AlBP2 (P3m1, no. 156), -0.5% isotropic strain within the (11-20) plane by DFT (PBEsol) → arithmetic mean of the Voigt and Reuss shear moduli 72.22 GPa, VRH Young's modulus 178.3 GPa, E(ε) − E(0) 0.696 meV atom⁻¹, average of the two in-plane principal stresses (tension taken as positive) -1.399 GPa, Poisson's ratio (Hill) 0.234
K2HgO2 (I4/mmm, no. 139) by PET-OMAD-S (machine-learned potential) → arithmetic mean of the Voigt and Reuss shear moduli 14.72 GPa, VRH Young's modulus 38.09 GPa, elastic stiffness coefficient c11 40.16 GPa, elastic stiffness coefficient c12 19.15 GPa, elastic stiffness coefficient c13 20.31 GPa, elastic stiffness coefficient c33 97.21 GPa
ordered KBr0.75Cl0.25 (Pm-3m, no. 221) by PET-OMAD-S (machine-learned potential) → arithmetic mean of the Voigt and Reuss shear moduli 8.32 GPa, VRH Young's modulus 21.24 GPa, maximum zone-centre vibrational frequency of the computational cell 129.4 cm^-1, mixing energy relative to KCl and KBr in the Fm-3m structure 6.100 meV atom⁻¹, Poisson's ratio (Hill) 0.276, longitudinal acoustic velocity (polycrystalline average) 3.198 km/s
Pb3CdTe4 (R-3m, no. 166) by PET-OMAD-S (machine-learned potential) → arithmetic mean of the Voigt and Reuss shear moduli 16.30 GPa, VRH Young's modulus 43.37 GPa, elastic stiffness coefficient c11 61.56 GPa, elastic stiffness coefficient c12 32.27 GPa, elastic stiffness coefficient c13 34.87 GPa, elastic stiffness coefficient c33 56.01 GPa
Sc3TiRu4 (Im-3m, no. 229) by PET-OMAD-S (machine-learned potential) → arithmetic mean of the Voigt and Reuss shear moduli 58.30 GPa, VRH Young's modulus 155.5 GPa, maximum zone-centre vibrational frequency of the computational cell 290.1 cm^-1, mixing energy relative to ScRu and TiRu in the Pm-3m structure 1.237 meV atom⁻¹, Poisson's ratio (Hill) 0.333, longitudinal acoustic velocity (polycrystalline average) 5.417 km/s
Al2NP (R3m, no. 160) by DFT-LDA → arithmetic mean of the Voigt and Reuss shear moduli 55.63 GPa, VRH Young's modulus 144.2 GPa, elastic stiffness coefficient c11 188.6 GPa, elastic stiffness coefficient c12 67.80 GPa, elastic stiffness coefficient c13 71.58 GPa, elastic stiffness coefficient c33 281.6 GPa
ordered LiZn0.25Cd0.75As (P-43m, no. 215) by DFT (PBEsol) → arithmetic mean of the Voigt and Reuss shear moduli 34.58 GPa, VRH Young's modulus 85.62 GPa, maximum zone-centre vibrational frequency of the computational cell 329.4 cm^-1, mixing energy relative to LiZnAs and LiCdAs in the F-43m structure 4.520 meV atom⁻¹, Poisson's ratio (Hill) 0.238, longitudinal acoustic velocity (polycrystalline average) 4.393 km/s
GaBAsSb (R3m, no. 160) by MACE-MPA-0 (machine-learned potential) → arithmetic mean of the Voigt and Reuss shear moduli 36.16 GPa, VRH Young's modulus 92.91 GPa, elastic stiffness coefficient c11 127.8 GPa, elastic stiffness coefficient c12 50.01 GPa, elastic stiffness coefficient c13 39.66 GPa, elastic stiffness coefficient c33 133.5 GPa
ordered Hf0.5Zr0.5N (P4/mmm, no. 123) by PET-OMat-S (machine-learned potential) → arithmetic mean of the Voigt and Reuss shear moduli 131.6 GPa, VRH Young's modulus 335.3 GPa, mixing energy relative to ZrN and HfN in the Fm-3m structure 1.503 meV atom⁻¹, Poisson's ratio (Hill) 0.274, longitudinal acoustic velocity (polycrystalline average) 6.374 km/s, polycrystalline shear wave velocity 3.558 km/s
Mg3TiB8 (P6/mmm, no. 191) by PET-OMAD-S (machine-learned potential) → arithmetic mean of the Voigt and Reuss shear moduli 150.4 GPa, VRH Young's modulus 350.5 GPa, elastic stiffness coefficient c11 468.4 GPa, elastic stiffness coefficient c12 72.26 GPa, elastic stiffness coefficient c13 48.61 GPa, elastic stiffness coefficient c33 321.8 GPa
Fe3Ag (Pm-3m, no. 221) by EAM (force field) → arithmetic mean of the Voigt and Reuss shear moduli 42.30 GPa, VRH Young's modulus 112.8 GPa, maximum zone-centre vibrational frequency of the computational cell 223.9 cm^-1, enthalpy of mixing ΔH_mix with respect to pure Fm-3m silver and Fm-3m iron 13.85 meV atom⁻¹, Poisson's ratio (Hill) 0.333, longitudinal acoustic velocity (polycrystalline average) 4.508 km/s
W2RuAl5 (P4/mmm, no. 123) by PET-MAD-S 1.6 (machine-learned potential) → arithmetic mean of the Voigt and Reuss shear moduli 79.57 GPa, VRH Young's modulus 205.7 GPa, elastic stiffness coefficient c11 244.0 GPa, elastic stiffness coefficient c12 149.6 GPa, elastic stiffness coefficient c13 102.5 GPa, elastic stiffness coefficient c33 288.2 GPa